DFT results

DFT (r2SCAN) run on WRb2O4 in C2/m finished: energy of the self-trapped electron level below the conduction band edge = 2.32 eV, energy gain on self-trapping of an excess electron = 0.80 eV
DFT (r2SCAN) run on orthorhombic VInO4 finished: energy of the self-trapped electron level below the conduction band edge = 1.41 eV, energy gain on self-trapping of an excess electron = 0.50 eV, depth of the small electron polaron state localised on vanadium = 1.41 eV
DFT (r2SCAN) run on MoZnBa2O6 in Fm-3m finished: energy of the self-trapped electron level below the conduction band edge = 1.18 eV, energy gain on self-trapping of an excess electron = 0.36 eV, self-trapping energy of a metal- or metalloid-centered electron polaron = 0.36 eV